| Crystal | Space group | Theory | Phonon energy ħω below which 50% of the resistivity ρ(77 K) arises [meV] |
|---|---|---|---|
| B11 TiAg | - | DFT (r2SCAN) | 12 |
| Y2NiRu3 | R-3m | DFT (r2SCAN) | 14 |
| YTiPt6 | P4/mmm | PBEsol + spin-orbit coupling | 13 |
| Rh2Sb | Pnma | PBEsol + spin-orbit coupling | 12 |